First-principles data

We ran r2SCAN+U on MnSrF₅ [C2/c] and found that its energy separation to the next valence band of the same spin is 1.26 eV.
When NpNi₂Rb₂S₄ [C2/m] is calculated with DFT-r2SCAN, the D(E_F) with spin-orbit interaction is 0.44 per eV per atom.
We ran DFT-r2SCAN on Ag₄Ca₃ [R3̄] and found that its average volume per atom is 24.3 Å^3/atom.
We ran DFT-PBEsol on Hf2Ta3N4 [P-3m1] (on the lattice of Hf2Zr3N4) and found that its D(E) averaged from about 0.2 eV below to about 0.2 eV above E_F is 0.375 states/eV per atom.
We ran r2SCAN+U on Cr₄Cu₈Ge₃O₁₆ [P2/m] and found that its incompressibility is 153 GPa.
When GaAg₂Sc [P4/mmm] is calculated with TM, the ΔE_f is -0.18 eV/atom.
When C8H4As2 [P21/c] is calculated with HSE06+D3, the average volume per atom is 15.8 Å^3/atom.
When Ni₃Ti [Fmmm] is calculated with vdW-DF3-opt2, the D(E) averaged from about 0.4 eV below to about 0.4 eV above E_F is 0.953 states/eV per atom.
We ran DFT-r2SCAN on Ag₂PdCa [Cmcm] and found that its 3d-projected local density of states at the Fermi level per eV per calcium atom is 0.32, its 4d-projected local density of states at the Fermi level per eV per palladium atom is 0.16 and its 4d-projected local density of states at the Fermi level per eV per silver atom is 0.036.
When MnRe₂B [Cmcm] is calculated with DFT-PBEsol, the ΔE_f is -0.21 eV/atom.
When Wadsley–Roth VNb₉O₂₅ is calculated with r2SCAN shifted to the HSE06 gap, the direct optical absorption onset E_onset at 1 μm⁻¹ is 4.11 eV, the theoretical absorption onset energy minus bandgap is 0.60 eV, the direct optical absorption onset E_onset at 10 μm⁻¹ is 4.36 eV, the α_dir(589 nm) is 0.00 per μm and the limiting efficiency of a 0.5-micrometre-thick solar cell based on the direct absorption spectrum is 0.1 %.
When Ca2PdSn2 [P4/mbm] is calculated with DFT-r2SCAN, the magnitude of the Pd quadrupole coupling constant is 33.2 MHz, the highest zero-field quadrupole resonance frequency of the Pd nuclei is 9.97 MHz, the V_zz(Sn) is -18.7 ×10²¹ V/m² and the tin electric field gradient (EFG) asymmetry parameter is 0.54.